Calculated properties

When orthorhombic Ba3In2GeSi (Imm2) is calculated with DFT-r2SCAN, the absorption cross section per unit volume of a small sphere in water from 400 to 700 nm is 13 μm²/μm³ and the absorption cross section per unit volume of a small sphere in water from 700 to 1350 nm is 4.5 μm²/μm³.